{"formula": "(021)-oriented orthorhombic Mg5Pd6Si surface", "sg": "Cmmm, no. 65", "case": "outermost layer half a plane of Pd, subsurface Mg, Pd and Mg", "xc": "r2SCAN", "workfunction [eV]": 3.8}
{"formula": "C10H16O4", "sg": "P21", "xc": "r2SCAN+rVV10", "E above hull [meV atom⁻¹]": 163, "crystal binding energy relative to isolated atoms [eV per atom]": 4.54, "density [g/cm³]": 1.40}
{"formula": "tetragonal TaNi9Al2", "sg": "P4/mmm, no. 123", "xc": "r2SCAN", "log-log slope of magnetic moment versus volume": 1.17, "inverse volume compressibility [GPa]": 215}
{"formula": "Sc2Au6Zn", "sg": "P42/mnm", "xc": "r2SCAN", "N_3d(EF) of Sc in states/(eV·Sc atom)": 0.76, "N_5d(EF) of Au in states/(eV·Au atom)": 0.066, "N_3d(EF) of Zn in states/(eV·Zn atom)": 0.005}